First-principles data

crystal & space group & functional & remark & result \\
\hline
Hf$_4$IrRhCo$_2$ & No. 38 & DFT (PBEsol) & - & cell volume 264.1 Å³; number of atoms in the cell 16; volume per atom 16.51 Å³ \\
Mn6N & P-31m & DFT (PBEsol) & - & conventional cell volume 67.97 Å³; number of atoms in the cell 7 \\
Ba$_3$Mg$_2$Cu$_2$P$_4$ & No. 164 & HSE06 hybrid DFT & - & conventional cell volume (Z = 1) 265.9 Å³; volume per atom 24.17 Å³ \\
dysprosium gallium garnet (Dy$_3$Ga$_5$O$_{12}$) & - & BLYP & - & unit cell volume (160 atoms) 1970 Å³; volume per atom 12.31 Å³ \\
Na$_2$Mn(SO$_4$)$_2$·2H$_2$O & No. 14 & r2SCAN+U & - & unit cell volume (Z = 2) 394.1 Å³ \\
Pr2CoPtO6 & P21/c & r2SCAN+U & - & cell volume V (Z = 2) 249.6 Å³ \\
BiSb$_2$GaTe$_6$ & No. 8 & rVV10 & - & volume of the conventional unit cell 684.4 Å³; number of atoms in the cell 20 \\
Mg$_2$PCl & No. 160 & PBE+D3 & - & unit-cell volume (hexagonal axes, Z = 3) 303.6 Å³ \\
CoRhIr$_2$ & No. 119 & r2SCAN meta-GGA & - & cell volume (8 atoms) 107.2 Å³ \\
KB$_2$F$_7$ & No. 1 & r2SCAN+rVV10 & - & conventional cell volume (10 atoms) 129.3 Å³ \\
Al$_5$P$_2$As$_3$ & No. 44 & WC & - & unit-cell volume (20 atoms) 444.5 Å³ \\
CaI2 & P-3m1 & revPBE & it relaxed far from the starting structure & unit-cell volume (3 atoms) 174.9 Å³; volume per atom 58.29 Å³ \\